[PBE] ZrSi2Ge3 (#156): volume of the unit cell (Z = 1) = 145.0 Å³, volume per atom = 24.17 Å³
[HSE06] Ni6Cu2SnPb11 intermetallic (#6): volume of the unit cell = 428.2 Å³, number of atoms in the cell = 20
[LAK] tantalum niobium antimonide (Ta5NbSb2) (#115): volume of the unit cell (8 atoms) = 152.5 Å³
[PET-OMat-S (machine-learned potential)] TaW2Mo2 (C2/m): volume of the unit cell = 163.6 Å³, number of atoms in the cell = 10
[LDA] face-centered cubic Rh: volume of the unit cell (4 atoms) = 53.15 Å³, volume per atom = 13.29 Å³
[PBEsol] Sr3Ir intermetallic (#182): volume of the unit cell (Z = 2) = 309.0 Å³
[PBEsol] Sn5Si2C3 (#8): volume of the unit cell = 386.6 Å³, number of formula units Z = 2
[rev-vdW-DF2] Ag2WSe4 (I-42m): volume of the unit cell = 378.7 Å³, number of formula units Z = 2, volume per atom = 27.05 Å³
[r2SCAN+rVV10] Tl4N2Br5 (#12): volume of the unit cell (22 atoms) = 642.6 Å³
[LDA] indium aluminum oxide (InAlO3) (#8): volume of the unit cell (20 atoms) = 215.6 Å³
[r²SCAN] cubic antiperovskite Sr3GeO (Pm-3m): volume of the unit cell = 128.4 Å³, number of atoms in the cell = 5
[MACE-MPA-0 (machine-learned potential)] Nb3CrC2N2 (#156): volume of the unit cell (Z = 1) = 85.17 Å³, volume per atom = 10.65 Å³
[PBEsol] YPd2Al3 (P6/mmm): volume of the unit cell (6 atoms) = 103.1 Å³
[PET-MAD-S 1.6 (machine-learned potential)] SnCs2GeCl6 (#123): volume of the unit cell = 320.5 Å³, number of formula units Z = 1
[AM05] MgYAuPb intermetallic (#216): volume of the unit cell (Z = 4) = 362.6 Å³
[r²SCAN] Cs3(B12H12)At (R-3m): volume of the unit cell (hexagonal axes, 84 atoms) = 1226 Å³
[PBEsol] gallium niobium oxide (GaNbO4) (#30): volume of the unit cell = 127.4 Å³, number of formula units Z = 2
[SevenNet-l3i5 (machine-learned potential)] platinum gold zinc germanide (PtAuZn2Ge2) (#166): volume of the unit cell (hexagonal axes, Z = 3) = 337.8 Å³
[LDA] Cu2Ca3O4Cl2 (#139): volume of the unit cell = 296.1 Å³, number of formula units Z = 2, volume per atom = 13.46 Å³
[EAM (force field)] Ta2W2Mo intermetallic (#166): volume of the unit cell (hexagonal axes) = 248.4 Å³, number of atoms in the cell = 15
[HSE06] monoclinic CaC2-III: volume of the unit cell (Z = 4) = 195.5 Å³, volume per atom = 16.29 Å³
[PBEsol] thorium antimonide (Th5Sb3) (#193): volume of the unit cell (16 atoms) = 471.1 Å³
[MACE-MPA-0 (machine-learned potential)] KLaBi intermetallic (#44): volume of the unit cell = 447.7 Å³, number of atoms in the cell = 12
[LDA] AgIn2 intermetallic (#225): volume of the unit cell = 269.8 Å³, number of atoms in the cell = 12